Simulation summary

When Rh2Ni (P4/nmm) is calculated with r²SCAN, the electric field gradient V_zz at Ni is -2.21 ×10²¹ V/m², the Ni-site field-gradient asymmetry parameter is 0.00, the absolute value of the nuclear quadrupole coupling constant of nickel is 8.64 MHz and the highest NQR transition frequency for Ni is 4.32 MHz.

When ordered Hf3In0.75Al0.25 (P4/mmm) is calculated with r²SCAN, the electric field gradient V_zz at Al is -0.33 ×10²¹ V/m², the Al-site field-gradient asymmetry parameter is 0.00, the absolute value of the nuclear quadrupole coupling constant of aluminum is 1.17 MHz and the highest NQR transition frequency for Al is 0.352 MHz.

We ran r²SCAN on Zn5AgCu2Mg2 (P4/mbm) and found that its electric field gradient V_zz at Mg is -1.84 ×10²¹ V/m², its Mg-site field-gradient asymmetry parameter is 0.10, its absolute value of the nuclear quadrupole coupling constant of magnesium is 8.86 MHz, its highest NQR transition frequency for Mg is 2.65 MHz, its electric field gradient V_zz at Cu is 2.79 ×10²¹ V/m² and its Cu-site field-gradient asymmetry parameter is 0.38.

We ran r²SCAN on Co2VB4 (Immm) and found that its electric field gradient V_zz at V is -1.08 ×10²¹ V/m², its V-site field-gradient asymmetry parameter is 0.16, its absolute value of the nuclear quadrupole coupling constant of vanadium is 1.36 MHz, its highest NQR transition frequency for V is 0.290 MHz, its electric field gradient V_zz at Co is -1.26 ×10²¹ V/m² and its Co-site field-gradient asymmetry parameter is 0.40.

When AlHfSc (I4mm) is calculated with r²SCAN, the electric field gradient V_zz at Sc is -0.44 ×10²¹ V/m², the Sc-site field-gradient asymmetry parameter is 0.00, the absolute value of the nuclear quadrupole coupling constant of scandium is 2.36 MHz, the highest NQR transition frequency for Sc is 0.506 MHz, the electric field gradient V_zz at Hf is 8.79 ×10²¹ V/m² and the Hf-site field-gradient asymmetry parameter is 0.00.

When Pt2PdMgB (P4/mmm) is calculated with r²SCAN, the electric field gradient V_zz at B is 0.62 ×10²¹ V/m², the B-site field-gradient asymmetry parameter is 0.00, the absolute value of the nuclear quadrupole coupling constant of boron is 0.606 MHz and the highest NQR transition frequency for B is 0.303 MHz.

We ran r2SCAN+rVV10 on La3GaN (Cmcm) and found that its electric field gradient V_zz at Ga is 7.57 ×10²¹ V/m², its Ga-site field-gradient asymmetry parameter is 0.63, its absolute value of the nuclear quadrupole coupling constant of gallium is 31.3 MHz, its highest NQR transition frequency for Ga is 16.6 MHz, its electric field gradient V_zz at N is 0.62 ×10²¹ V/m² and its N-site field-gradient asymmetry parameter is 0.05.

We ran r²SCAN on Co5Sc3B2 (P4/mbm) and found that its electric field gradient V_zz at B is 0.22 ×10²¹ V/m², its B-site field-gradient asymmetry parameter is 0.44, its absolute value of the nuclear quadrupole coupling constant of boron is 0.215 MHz and its highest NQR transition frequency for B is 0.111 MHz.

We ran r²SCAN on Ag8As (I4/mmm) and found that its electric field gradient V_zz at As is -8.04 ×10²¹ V/m², its As-site field-gradient asymmetry parameter is 0.00, its absolute value of the nuclear quadrupole coupling constant of arsenic is 60.4 MHz and its highest NQR transition frequency for As is 30.2 MHz.

We ran r2SCAN+rVV10 on PbCl3 (Pmmn) and found that its electric field gradient V_zz at Pb is 6.62 ×10²¹ V/m² and its Pb-site field-gradient asymmetry parameter is 0.15.

When LaCu3 (Pnma) is calculated with r²SCAN, the electric field gradient V_zz at La is -7.14 ×10²¹ V/m², the La-site field-gradient asymmetry parameter is 0.65, the absolute value of the nuclear quadrupole coupling constant of lanthanum is 35.6 MHz and the highest NQR transition frequency for La is 7.29 MHz.

When InNi2Sr (R3m) is calculated with r²SCAN, the electric field gradient V_zz at Sr is -3.85 ×10²¹ V/m², the Sr-site field-gradient asymmetry parameter is 0.00, the absolute value of the nuclear quadrupole coupling constant of strontium is 28.4 MHz, the highest NQR transition frequency for Sr is 4.74 MHz, the electric field gradient V_zz at In is -6.72 ×10²¹ V/m² and the In-site field-gradient asymmetry parameter is 0.00.

When Y2SCl4 (C2/c) is calculated with r²SCAN, the electric field gradient V_zz at Y is 5.18 ×10²¹ V/m², the Y-site field-gradient asymmetry parameter is 0.96, the electric field gradient V_zz at S is 1.78 ×10²¹ V/m², the S-site field-gradient asymmetry parameter is 0.03, the absolute value of the nuclear quadrupole coupling constant of sulfur is 2.99 MHz and the highest NQR transition frequency for S is 1.50 MHz.

When GaMgRbF6 (Imma) is calculated with r²SCAN, the electric field gradient V_zz at Rb is -0.82 ×10²¹ V/m², the Rb-site field-gradient asymmetry parameter is 0.00, the absolute value of the nuclear quadrupole coupling constant of rubidium is 2.64 MHz, the highest NQR transition frequency for Rb is 1.32 MHz, the electric field gradient V_zz at Mg is -1.37 ×10²¹ V/m² and the Mg-site field-gradient asymmetry parameter is 0.19.

We ran r²SCAN on Sn4PdIr3La2 (P-4m2) and found that its electric field gradient V_zz at La is 6.16 ×10²¹ V/m², its La-site field-gradient asymmetry parameter is 0.45, its absolute value of the nuclear quadrupole coupling constant of lanthanum is 30.7 MHz, its highest NQR transition frequency for La is 6.43 MHz, its electric field gradient V_zz at Pd is 6.54 ×10²¹ V/m² and its Pd-site field-gradient asymmetry parameter is 0.00.

When Sr3PdGa2 (Pnma) is calculated with r²SCAN, the electric field gradient V_zz at Pd is 7.07 ×10²¹ V/m², the Pd-site field-gradient asymmetry parameter is 0.12, the absolute value of the nuclear quadrupole coupling constant of palladium is 113 MHz and the highest NQR transition frequency for Pd is 33.8 MHz.

When YVFe2 (P4/mmm) is calculated with r²SCAN, the electric field gradient V_zz at Fe is -0.78 ×10²¹ V/m² and the Fe-site field-gradient asymmetry parameter is 0.00.

We ran r²SCAN on VWMn4 (F-43m) and found that its electric field gradient V_zz at Mn is -2.90 ×10²¹ V/m², its Mn-site field-gradient asymmetry parameter is 0.03, its absolute value of the nuclear quadrupole coupling constant of manganese is 23.1 MHz and its highest NQR transition frequency for Mn is 6.94 MHz.

We ran r²SCAN on RhY6Se3S2 (C2/m) and found that its electric field gradient V_zz at Rh is -11.4 ×10²¹ V/m², its Rh-site field-gradient asymmetry parameter is 0.20, its electric field gradient V_zz at S is -0.27 ×10²¹ V/m², its S-site field-gradient asymmetry parameter is 0.62, its absolute value of the nuclear quadrupole coupling constant of sulfur is 0.451 MHz and its highest NQR transition frequency for S is 0.239 MHz.

When arsenopyrite-type RuSbS is calculated with r²SCAN, the electric field gradient V_zz at Ru is -7.47 ×10²¹ V/m², the Ru-site field-gradient asymmetry parameter is 0.08, the absolute value of the nuclear quadrupole coupling constant of ruthenium is 83.1 MHz, the highest NQR transition frequency for Ru is 24.9 MHz, the electric field gradient V_zz at Sb is 38.5 ×10²¹ V/m² and the Sb-site field-gradient asymmetry parameter is 0.16.

When Cd3BeTe4 (I-42m) is calculated with r2SCAN+rVV10, the electric field gradient V_zz at Be is 0.00 ×10²¹ V/m², the electric field gradient V_zz at Te is 2.31 ×10²¹ V/m² and the Te-site field-gradient asymmetry parameter is 0.93.

We ran r²SCAN on Ho2SrS4 (Pnma) and found that its electric field gradient V_zz at Sr is -0.056 ×10²¹ V/m², its Sr-site field-gradient asymmetry parameter is 0.55, its absolute value of the nuclear quadrupole coupling constant of strontium is 0.412 MHz and its highest NQR transition frequency for Sr is 0.067 MHz.

We ran r2SCAN+U on FeAgCsF6 (Pnma) and found that its electric field gradient V_zz at Cs is -3.29 ×10²¹ V/m², its Cs-site field-gradient asymmetry parameter is 0.79, its absolute value of the nuclear quadrupole coupling constant of cesium is 0.273 MHz, its highest NQR transition frequency for Cs is 0.055 MHz, its electric field gradient V_zz at Ag is 22.3 ×10²¹ V/m² and its Ag-site field-gradient asymmetry parameter is 0.26.

When C6H11N2O4P (C2221) is calculated with r2SCAN+rVV10, the electric field gradient V_zz at P is 10.2 ×10²¹ V/m², the P-site field-gradient asymmetry parameter is 0.22, the electric field gradient V_zz at N is -9.42 ×10²¹ V/m², the N-site field-gradient asymmetry parameter is 0.25, the absolute value of the nuclear quadrupole coupling constant of nitrogen is 4.66 MHz and the highest NQR transition frequency for N is 3.79 MHz.